According to DFT-PBEsol, Ti5TaAl2C4 (P3m1) has a lowest optical phonon at the zone centre (negative if imaginary) of 70.43 cm⁻¹, a resistivity from phonons at 300 K (in the basal plane) of 27.67 μΩ cm, a resistivity from phonons at 300 K (along c) of 101.4 μΩ cm, an electron-phonon coupling constant λ of 0.302 and an electrons' mean free path at 300 K of 7.657 nm.